DFT results

| crystal | space group | case | method | result |
|---|---|---|---|---|
| monoclinic Au₂(Se₂O₅)(SeO₃)₂ | C2/c, #15 | interstitial Cu atom (Cuᵢ) | DFT-HSE06 | trap level E_t − E_v (2+/+) 1.10 eV; trap depth E_c − E_t (2+/+) 1.88 eV; trap level E_t − E_v (+/0) 2.11 eV; trap depth E_c − E_t (+/0) 0.87 eV; trap level E_t − E_v (0/−) 2.92 eV; trap depth E_c − E_t (0/−) 0.06 eV |
| cubic Y₃Bi₅O₁₂ | I4̄3m, #217 | - | r2SCAN+SOC | valence-band spin splitting Δ_v 0.00 meV; conduction band spin-splitting energy 0.00 meV |